DFT results

According to DFT (r2SCAN), gallium aluminum antimonide (Ga3Al2Sb5) (Imm2) has a unit cell volume of 581.9 Å³ and a number of atoms in the cell of 20.
At the DFT (r2SCAN) level, the Y-Cu-In compound Y4CuIn (C2/c) shows a unit cell volume (24 atoms) of 668.4 Å³ and a volume per atom of 27.85 Å³.
According to r2SCAN+rVV10, Ag2Cu2O5Se (P-1) has a unit cell volume of 519.6 Å³ and a number of atoms in the cell of 40.
At the r2SCAN+rVV10 level, ZrHfSe2Te2 (P-3m1) shows a unit cell volume of 339.4 Å³, a number of formula units Z of 2 and a volume per atom of 28.28 Å³.
At the CHGNet 0.3.0 (machine-learned potential) level, SiGe (P-3m1) shows a unit cell volume of 88.09 Å³, a number of formula units Z of 2 and a volume per atom of 22.02 Å³.
At the DFT (r2SCAN) level, hafnium vanadium nitride (HfVN2) (Pmmn) (remark: not the ground state; doubtful) shows a unit cell volume (Z = 2) of 82.12 Å³.
At the DFT (r2SCAN) level, Mn4VN5 (P4/nmm) shows a unit cell volume (20 atoms) of 182.4 Å³.
At the DFT (r2SCAN) level, tin magnesium fluoride (SnMg2F6) (P-62m) shows a unit cell volume (Z = 1) of 121.4 Å³ and a volume per atom of 13.49 Å³.
At the DFT (r2SCAN) level, HgCu2Cl3I (P1) shows a unit cell volume of 186.3 Å³ and a number of atoms in the cell of 7.
According to DFT (r2SCAN), CaNbO2N (I4cm) has a unit cell volume (Z = 4) of 248.6 Å³.
According to SevenNet-l3i5 (machine-learned potential), lanthanum lead tin oxide (La2PbSnO6) (P4/mmm) has a unit cell volume of 159.4 Å³ and a number of formula units Z of 1.
According to AM05, the Ta-Nb-W-Mo compound Ta3NbWMo3 (Cmm2) has a unit cell volume (16 atoms) of 261.0 Å³.
According to hybrid DFT (HSE06), Sr2ZrTiO6 (Pm) has a unit cell volume of 174.9 Å³ and a number of atoms in the cell of 10.
At the DFT (PBEsol) level, the Ta-Mo compound Ta5Mo2 (R-3m) shows a unit cell volume (hexagonal axes) of 353.6 Å³ and a number of atoms in the cell of 21.
According to r2SCANh, Ga16BeMg7Si8As32 (I-42m) has a unit cell volume (Z = 2) of 2903 Å³.
According to DFT (r2SCAN), Be2Cs2Br5Cl (Cm) has a unit cell volume of 666.3 Å³ and a number of formula units Z of 2.